Formula; Space group; System; Method; Electronic heat capacity coefficient γ [mJ/(mol K²)]
MnGaB; C2/m; -; PBEsol+DMFT; 4.245
WPd2Ag; #123; biaxially strained by -0.75% in the (001) plane; PBEsol+DMFT; 4.848
CaNiC; #131; -; PBEsol+DMFT; 3.495
NbRuCu(110) slab; #107; 6.8 Å thin film; PBEsol+DMFT; 5.814
Co5NiSn6; Cmmm; on the lattice of Co5NiAl6; PBEsol+DMFT; 17.72
TiGaAl; #187; cell parameters taken from ScGaAl; PBEsol+DMFT; 6.189
PdPt6; #12; -; PBEsol+DMFT; 32.690
C15 HfNi2; Fd-3m; -; PBEsol+DMFT; 4.551